Simulation summary

[r2SCAN+rVV10 shifted to the HSE06 gap] TlSbO2 (C2/c): refractive index extrapolated to infinite wavelength = 2.30, high-frequency relative permittivity = 5.31, refractive index at 589 nm = 2.44, long-wavelength birefringence = 0.158, optical birefringence at 589 nm = 0.200, optical absorption edge at 1 μm⁻¹ (direct transitions only) = 3.29 eV
[r2SCAN+U+rVV10 shifted to the HSE06 gap] CrSrKBr6 (P-31c): refractive index extrapolated to infinite wavelength = 1.82, high-frequency relative permittivity = 3.31, refractive index at 589 nm = 1.88, long-wavelength birefringence = 0.015, optical birefringence at 589 nm = 0.015, V_d = 16
[r2SCAN shifted to the HSE06 gap] GaBa3O4F (I4/mcm): refractive index extrapolated to infinite wavelength = 1.86, high-frequency relative permittivity = 3.46, refractive index at 589 nm = 1.89, long-wavelength birefringence = 0.002, optical birefringence at 589 nm = 0.001, V_d = 42
[r2SCAN+U shifted to the HSE06 gap] Na3FeP2O8 (C2/c): refractive index extrapolated to infinite wavelength = 1.70, high-frequency relative permittivity = 2.88, refractive index at 589 nm = 1.74, long-wavelength birefringence = 0.035, optical birefringence at 589 nm = 0.045, V_d = 23
[r2SCAN+rVV10 shifted to the HSE06 gap] C18H16F4N2 (P-1): refractive index extrapolated to infinite wavelength = 1.74, high-frequency relative permittivity = 3.04, refractive index at 589 nm = 1.80, long-wavelength birefringence = 0.459, optical birefringence at 589 nm = 0.533, V_d = 19